Simulation summary

crystal	space group	functional	result
Pt3Te2	R-3m	vdW-DF-cx	unit cell volume (hexagonal axes, 15 atoms) 322.2 Å³
Tl<sub>2</sub>SnTe	I-42d, tetragonal	DFT (LDA)	unit cell volume (Z = 4) 599.8 Å³
TaSnSi6C4Ge4	Amm2	DFT-PBEsol	unit cell volume (Z = 2) 505.6 Å³
TaTiW<sub>4</sub>Re<sub>8</sub>	Amm2, orthorhombic	DFT-PBEsol	unit cell volume (Z = 2) 425.3 Å³